DFT results

r2SCAN+D4 predicts that (C4H4N2)(Br2) (No. 71) has a volume of the conventional unit cell (Z = 2) of 362.2 Å³ and a volume per atom of 15.09 Å³.
LDA predicts that CuNbAl2 (No. 123) has a volume of the conventional unit cell of 56.70 Å³ and a number of atoms in the cell of 4.
PET-OMat-S (machine-learned potential) predicts that BaAuN (No. 15) has a volume of the conventional unit cell of 862.0 Å³ and a number of formula units Z of 12.
r2SCAN gives SrSi4O9 (No. 4) a volume of the conventional unit cell of 391.4 Å³, a number of atoms in the cell of 28 and a volume per atom of 13.98 Å³.
r2SCAN+rVV10 gives SnWO4 (No. 60) a volume of the conventional unit cell of 354.2 Å³, a number of formula units Z of 4 and a volume per atom of 14.76 Å³.
r2SCAN predicts that Ta2CrMn (No. 225) has a volume of the conventional unit cell of 229.8 Å³, a number of atoms in the cell of 16 and a volume per atom of 14.36 Å³.
PBE+U gives RbMnOF3 (No. 55) a volume of the conventional unit cell of 388.6 Å³ and a number of formula units Z of 4.
HSE06 gives EuIr2Si2 (No. 139) a volume of the conventional unit cell (Z = 2) of 172.2 Å³ and a volume per atom of 17.22 Å³.
r2SCAN gives Ca3AlN3 (No. 14) a volume of the conventional unit cell of 407.1 Å³ and a number of formula units Z of 4.
r2SCAN+rVV10 gives SrAg2GeSe4 (No. 23) a volume of the conventional unit cell (Z = 2) of 401.8 Å³.
HSE03 gives CdHg3Se4 (No. 221) a volume of the conventional unit cell of 187.8 Å³ and a number of atoms in the cell of 8.
PBEsol predicts that Cd4SSe3 (Cmmm) has a volume of the conventional unit cell (16 atoms) of 344.6 Å³ and a volume per atom of 21.54 Å³.
LDA predicts that LaAgO2 (No. 166) has a volume of the conventional unit cell (hexagonal axes) of 221.1 Å³ and a number of formula units Z of 3.
SevenNet-0 (machine-learned potential) predicts that LaIrIn3 (No. 107) has a volume of the conventional unit cell of 253.1 Å³ and a number of atoms in the cell of 10.
r2SCAN+D4 gives Ag3I2Cl (No. 160) a volume of the conventional unit cell (hexagonal axes, 18 atoms) of 508.1 Å³ and a volume per atom of 28.23 Å³.
MACE-MPA-0 (machine-learned potential) predicts that Na2YAgI2Br4 (No. 1) has a volume of the conventional unit cell (10 atoms) of 354.3 Å³.
r2SCAN gives YNi3ZnB (No. 191) a volume of the conventional unit cell (12 atoms) of 152.5 Å³ and a volume per atom of 12.71 Å³.
r2SCAN predicts that ScGe2 (No. 63) has a volume of the conventional unit cell of 220.8 Å³ and a number of atoms in the cell of 12.
r2SCAN+rVV10 predicts that BaBeAs2 (I4/mmm) has a volume of the conventional unit cell of 360.5 Å³ and a number of atoms in the cell of 16.
r2SCAN predicts that Ni6ZnPb (P-6m2) has a volume of the conventional unit cell (8 atoms) of 98.47 Å³.
r2SCAN predicts that Sr5Bi3O (Pnma) has a volume of the conventional unit cell (36 atoms) of 1252 Å³ and a volume per atom of 34.78 Å³.
OFR2 gives Sc2HfO2 (No. 71) a volume of the conventional unit cell (10 atoms) of 133.3 Å³.
HSE06 predicts that MoAs2 (P-6m2) has a volume of the conventional unit cell of 55.65 Å³, a number of formula units Z of 1 and a volume per atom of 18.55 Å³.
r2SCAN predicts that CaScSi (No. 139) has a volume of the conventional unit cell of 293.4 Å³ and a number of atoms in the cell of 12.